First-principles data

Crystal & Symmetry & Method & Result \\
\hline
Sr2TiPbO6 & P4/mmm & PBE & volume of the conventional unit cell (10 atoms) 141.8 Å³; volume per atom 14.18 Å³ \\
KSc2Te4 & R-3m & r2SCAN & unit cell volume (hexagonal axes) 1508 Å³; number of atoms in the cell 42; volume per atom 35.91 Å³ \\
ZrNiPtZn & F-43m & r2SCAN & volume of the conventional unit cell 245.3 Å³; number of formula units Z 4; volume per atom 15.33 Å³ \\
TiW & Cmmm & HSE06 & unit-cell volume 63.86 Å³; number of atoms in the cell 4 \\
Ru & Im-3m & LDA & unit cell volume (2 atoms) 27.24 Å³; volume per atom 13.62 Å³ \\
ordered Hf0.5Zr0.5O2 & P-4m2 & SevenNet-0 (machine-learned potential) & volume of the unit cell 68.96 Å³; number of atoms in the cell 6 \\
Ca2CuGe2 & C2/m & r2SCAN & conventional cell volume (Z = 4) 424.0 Å³; volume per atom 21.20 Å³ \\
Pt4Au & C2/m & r2SCAN & volume of the conventional unit cell 157.0 Å³; number of atoms in the cell 10; volume per atom 15.70 Å³ \\